{"compound": "trigonal Hf2SnSe6", "space_group": "No. 164", "method": "r²SCAN+D3(BJ)", "remark": "without LO-TO splitting", "highest optical phonon frequency at Γ [1/cm]": 266}
{"compound": "α-cristobalite GeO2", "system": "p-type conduction", "method": "HSE06 + spin-orbit coupling", "Seebeck coefficient S at T = 300 K and doping concentration 1e+18 cm⁻³ [μV/K]": 635, "Seebeck coefficient S at T = 300 K and doping concentration 1e+19 cm⁻³ [μV/K]": 438, "Seebeck coefficient S at T = 300 K and doping concentration 1e+20 cm⁻³ [μV/K]": 248, "Seebeck coefficient S at T = 300 K and doping concentration 1e+21 cm⁻³ [μV/K]": 117}
{"compound": "tetragonal Ag4MgF6", "space_group": "No. 128", "method": "r²SCAN", "remark": "has imaginary modes", "high-frequency dielectric constant ε∞": 3.20, "refractive index n": 1.79, "birefringence": 0.041, "reflectivity below the band gap": 0.080, "electronic polarisability [Å³ per formula unit]": 15.4, "highest polar LO phonon frequency [1/cm]": 525}
{"compound": "tetragonal Zr2Pt2Au", "space_group": "No. 127", "method": "r²SCAN", "average interband ε₂ between 800 and 2500 nm": 35}
{"compound": "PbxRh1−xO2 (x = 0.5)", "space_group": "No. 136", "system": "disordered solid solution", "method": "r²SCAN", "formation energy per atom [eV/atom]": -0.9}
{"compound": "orthorhombic SrCa3Si2", "space_group": "No. 26", "method": "r²SCAN", "r.m.s. amplitude of vibration of silicon parallel to the a axis at 298 K [angstrom]": 0.105, "r.m.s. amplitude of vibration of silicon parallel to the b axis at 298 K [angstrom]": 0.104, "rms displacement of Si along c at 298 K [angstrom]": 0.110}
{"compound": "amorphous Si39Hf37Al24 oxide", "method": "r²SCAN+rVV10", "remark": "a learned potential made the glass", "harmonic specific heat at 500 K [J g⁻¹ K⁻¹]": 0.527, "harmonic specific heat at 600 K [J g⁻¹ K⁻¹]": 0.553}
{"compound": "tetragonal Cu2InAlS4 (101) surface", "space_group": "No. 82", "system": "S termination above In, S and Al and, on the other side, Cu termination above S", "method": "r²SCAN", "averaged surface energy E_surf [J m-2]": 0.54, "mean direction-averaged surface stress (tensile positive) [N/m]": -0.1}